DFT results

As measured, ZnTe (zinc blende, F-43m) at ambient pressure has a hole mass of 0.6 m_e (single value). WC predicts that ZnTe (F-43m) (at 0.5 GPa) has a hole mass (harmonic mean over directions) of 0.181 m_e. r²SCAN gives GaLu3O6 (R3) (remark: doubtful) a hole mass (harmonic mean over directions) of 2.485 m_e. r²SCAN gives KLi3Br4 (Pm-3m) a hole mass (harmonic mean over directions) of 1.034 m_e. r²SCAN predicts that cubic BP (biaxially strained by -4.5% in the (111) plane) has a hole mass (harmonic mean over directions) of 0.262 m_e. GGA-PBEsol predicts that In2ScAlN4 (R3m) (remark: doubtful) has a hole mass (harmonic mean over directions) of 0.604 m_e. r2SCAN+D3(BJ) predicts that a two-dimensional (2D) nanosheet of CdI2-type SnSe2 (1L nanosheet) has a hole mass (harmonic mean over directions) of 0.370 m_e. Experimentally, SiC (F-43m) has a hole mass of 0.45 m_e (3C). GGA-PBE predicts that 3C-SiC (F-43m) has a hole mass (harmonic mean over directions) of 0.495 m_e. rSCAN predicts that B2PSb (P-4m2) (at 2 GPa) has a hole mass (harmonic mean over directions) of 0.229 m_e. LAK predicts that BiScAl2O6 (I-42m) (at 4 GPa) has a hole mass (harmonic mean over directions) of 1.098 m_e. GGA-PBE predicts that GaSrSiH (P3m1) has a hole mass (harmonic mean over directions) of 0.499 m_e. In the lab, unstrained ZnO (wurtzite, P63mc) shows a hole mass of 0.6 m_e (298 K). PW91 gives wurtzite ZnO (biaxially strained by +0.75% in the (0001) plane) a hole mass (harmonic mean over directions) of 0.451 m_e. GLLB-SC gives ZnHgCdTe3 (Imm2) (biaxially strained by +3% in the (001) plane) a hole mass (harmonic mean over directions) of 0.112 m_e. MS2 predicts that half-Heusler NiTiGe (F-43m) has a hole mass (harmonic mean over directions) of 0.839 m_e. RPBE gives Li8SeO3 (Pm-3m) (remark: doubtful) a hole mass (harmonic mean over directions) of 0.940 m_e. PBE+D2 gives cubic BAs (biaxially strained by +1.2% in the (111) plane) a hole mass (harmonic mean over directions) of 0.233 m_e, an energy relative to the unstrained cell of 4.215 meV/atom and a mean in-plane stress, positive in tension of 4.136 GPa. GGA-PBEsol predicts that In2AlP3 (I-4m2) has a hole mass (harmonic mean over directions) of 0.207 m_e, a shear modulus (Hill average) of 35.91 GPa, a Young's modulus (Hill average) of 92.58 GPa, an elastic constant C11 of 129.9 GPa and an elastic constant C12 of 33.79 GPa. GGA-PBEsol gives ZnCaO2 (R3m) a hole mass (harmonic mean over directions) of 1.448 m_e, a shear modulus (Hill average) of 16.63 GPa, a Young's modulus (Hill average) of 47.26 GPa, an elastic constant C11 of 140.0 GPa and an elastic constant C12 of 80.52 GPa. WC gives CuAu-ordered Ga0.5Al0.5N a hole mass (harmonic mean over directions) of 0.510 m_e. GGA-PBEsol gives SrGeO3 (R32) (at 20 GPa) a hole mass (harmonic mean over directions) of 2.050 m_e. GGA-PBE predicts that AlBN2 (P-4m2) (biaxially strained by -1% in the (110) plane) has a hole mass (harmonic mean over directions) of 0.716 m_e. GGA-PBEsol gives Al2InBN4 (P-42m) (under uniaxial strain of +2% in the [001] direction, other dimensions fixed) a hole mass (harmonic mean over directions) of 0.524 m_e, an energy relative to the unstrained cell of 3.642 meV/atom and a uniaxial stress, positive in tension of 6.059 GPa. GGA-PBE predicts that AlGa5N6 (R3) (+0.8% uniaxial deformation along [0001]) has a hole mass (harmonic mean over directions) of 0.483 m_e, an energy relative to the unstrained cell of 0.732 meV/atom and a uniaxial stress, positive in tension of 2.646 GPa. As measured, CdSe (P63mc) has a hole mass of 0.6 m_e. GLLB-SC predicts that wurtzite CdSe has a hole mass (harmonic mean over directions) of 0.258 m_e. GLLB-SC gives rock-salt CaS (under uniaxial strain of +2.4% in the [001] direction, other dimensions fixed) a hole mass (harmonic mean over directions) of 0.606 m_e. GGA-PBEsol gives TiSiC2 (P3m1) (+1.5% uniaxial deformation along [11-20]) a hole mass (harmonic mean over directions) of 0.326 m_e, a shear modulus (Hill average) of 77.27 GPa, a Young's modulus (Hill average) of 201.7 GPa, an energy relative to the unstrained cell of 1.841 meV/atom and a uniaxial stress, positive in tension of 3.437 GPa. In the lab, unstrained BN (cubic (c-BN), F-43m) shows a shear modulus of 405 GPa. In the lab, unstrained BN (hexagonal, P63/mmc) shows a Young's modulus of 35 GPa (ceramic, hot-pressed, perpendicular direction). GGA-PBEsol predicts that w-BN (P63mc) (-1.6% biaxial strain in the (11-20) plane) has a hole mass (harmonic mean over directions) of 0.693 m_e, a shear modulus (Hill average) of 407.1 GPa, a Young's modulus (Hill average) of 927.0 GPa, an energy relative to the unstrained cell of 10.16 meV/atom and a mean in-plane stress, positive in tension of -17.57 GPa. PBE+D3(BJ) predicts that ZnSiN2 (P3m1) has a hole mass (harmonic mean over directions) of 0.693 m_e, a shear modulus (Hill average) of 91.83 GPa, a Young's modulus (Hill average) of 234.6 GPa, an elastic constant C11 of 307.6 GPa and an elastic constant C12 of 116.5 GPa. GGA-PBEsol gives Pb2O3 (P21/c) (+1.2% uniaxial strain along [100]) a hole mass (harmonic mean over directions) of 2.633 m_e, an energy relative to the unstrained cell of 0.694 meV/atom and a uniaxial stress, positive in tension of 1.311 GPa. LDA gives AlB2N2P (I-4m2) (+2.4% biaxial strain in the (001) plane, other dimensions held) a hole mass (harmonic mean over directions) of 0.406 m_e, an energy relative to the unstrained cell of 16.20 meV/atom and a mean in-plane stress, positive in tension of 11.28 GPa. BLYP gives NaSbF6 (Fm-3m) (+3% uniaxial deformation along [111]) (remark: doubtful) a hole mass (harmonic mean over directions) of 4.750 m_e. As measured, GaP (F-43m) has a hole mass of 0.5 m_e (zincblende, 300 K), a shear modulus of 56.5 GPa, a Young's modulus of 140 GPa, a C11 of 142 GPa (293 K) and a C12 of 62.5 GPa (cubic, single crystal). GGA-PBEsol predicts that zinc-blende GaP (F-43m) has a hole mass (harmonic mean over directions) of 0.207 m_e, a shear modulus (Hill average) of 53.06 GPa, a Young's modulus (Hill average) of 131.9 GPa, an elastic constant C11 of 134.9 GPa and an elastic constant C12 of 60.72 GPa. TPSS predicts that GaBNP (P3m1) has a hole mass (harmonic mean over directions) of 0.391 m_e.